Computed values

[r2SCAN meta-GGA] ZrVSn (space group P4/nmm): avg. Bader charge (Zr) = 1.23 e, avg. Bader charge (V) = 0.48 e, avg. Bader charge (Sn) = -1.71 e
[r²SCAN+rVV10] C13H20O2 (space group Cc): avg. Bader charge (C) = 0.10 e, avg. Bader charge (H) = 0.05 e, avg. Bader charge (O) = -1.14 e
[r²SCAN+rVV10] C3H2AgN3O2 (space group P21/c): avg. Bader charge (Ag) = 0.73 e, avg. Bader charge (C) = 1.05 e, avg. Bader charge (O) = -0.93 e, avg. Bader charge (N) = -1.00 e, avg. Bader charge (H) = 0.50 e
[r2SCAN meta-GGA] La2RuIn8 (space group P4/mmm): avg. Bader charge (La) = 1.23 e, avg. Bader charge (Ru) = -0.90 e, avg. Bader charge (In) = -0.20 e
[r²SCAN+rVV10] CaYAgTe2Se (space group Cmcm): avg. Bader charge (Ag) = 0.03 e, avg. Bader charge (Ca) = 1.52 e, avg. Bader charge (Y) = 1.88 e, avg. Bader charge (Te) = -1.13 e, avg. Bader charge (Se) = -1.18 e
[r²SCAN+rVV10] TlCdI3 (space group Pnma): avg. Bader charge (Tl) = 0.63 e, avg. Bader charge (Cd) = 0.90 e, avg. Bader charge (I) = -0.51 e
[r2SCAN meta-GGA] PbEu(OH)2Br2 (space group Cm): avg. Bader charge (Pb) = 1.33 e, avg. Bader charge (Eu) = 1.61 e, avg. Bader charge (O) = -1.28 e, avg. Bader charge (H) = 0.57 e, avg. Bader charge (Br) = -0.76 e
[r2SCAN meta-GGA] YZrNi4Ga2 (space group P-6m2): avg. Bader charge (Y) = 1.67 e, avg. Bader charge (Zr) = 1.64 e, avg. Bader charge (Ni) = -0.80 e, avg. Bader charge (Ga) = -0.06 e